DFT results

[r2SCAN+rVV10] monoclinic LiBaInBr4 in P21/m, monoclinic: cell volume = 436.1 Å³, number of atoms in the cell = 14
[r2SCAN+U] triclinic FeTcO3 in P-1, triclinic: cell volume = 109.2 Å³, number of formula units Z = 2, volume per atom = 10.92 Å³
[DFT (r2SCAN)] triclinic monocalcium aluminate (CaAl2O4) in P-1, triclinic: cell volume = 150.6 Å³, number of atoms in the cell = 14
[DFT-PBEsol] orthorhombic Cr8NiPd in Cmmm, orthorhombic (remark: doubtful): cell volume (20 atoms) = 230.2 Å³
[DFT (r2SCAN)] monoclinic CuAl3 in C2/m, monoclinic: cell volume = 117.5 Å³, number of formula units Z = 2
[DFT (r2SCAN)] orthorhombic MnAl3Ge in Cmcm, orthorhombic: cell volume = 635.2 Å³, number of formula units Z = 8, volume per atom = 15.88 Å³
[DFT-PBEsol] tetragonal Cu8SnGe in P422, tetragonal: cell volume = 138.5 Å³, number of formula units Z = 1
[DFT (r2SCAN)] SrPtSe2 in C2/m: cell volume (16 atoms) = 425.8 Å³
[DFT (r2SCAN)] hexagonal AlB2As3 in P63mc, hexagonal: cell volume (12 atoms) = 199.3 Å³
[vdW-DF-cx] monoclinic MgBiS2Br in C2/m, monoclinic: cell volume (20 atoms) = 465.5 Å³
[hybrid DFT (HSE06)] tetragonal RbLiZnO2 in I-4m2, tetragonal: cell volume (Z = 2) = 141.9 Å³
[DFT (r2SCAN)] trigonal KAg3Se2 in P-3m1, trigonal: cell volume = 178.7 Å³, number of atoms in the cell = 6, volume per atom = 29.79 Å³
[revTPSS] cubic IrSn2 in Fm-3m, cubic: cell volume = 254.0 Å³, number of atoms in the cell = 12, volume per atom = 21.17 Å³
[DFT (LDA)] monoclinic indium niobate (InNbO4) in C2/m, monoclinic: cell volume (Z = 4) = 337.6 Å³, volume per atom = 14.07 Å³
[HSE06+D3] beta-indium monoselenide: cell volume (Z = 4) = 241.7 Å³
[r2SCAN+rVV10] rhombohedral EuCl9 in R-3, rhombohedral: cell volume (hexagonal axes, 30 atoms) = 852.6 Å³